Calculated properties

| Formula | Symmetry | Theory | Result |
|---|---|---|---|
| YIrAl4Si2 | P4/mmm, no. 123 | r²SCAN | free-carrier plasma frequency 3.93 eV; root-mean-square Fermi velocity 6.22 ×10⁵ m/s; interconnect figure of merit ρλ 21.3 ×10⁻¹⁶ Ω m²; minimum plasma energy ħω_p 3.21 eV; plasma frequency along the direction where it is highest 4.24 eV; ρλ along the most favorable axis 18.8 ×10⁻¹⁶ Ω m² |
| Y4Pt3Ga | Pmm2 | r²SCAN | average Bader volume of Y 15.8 Å^3; average Bader volume of Pt 30.1 Å^3; average Bader volume of Ga 26.4 Å^3 |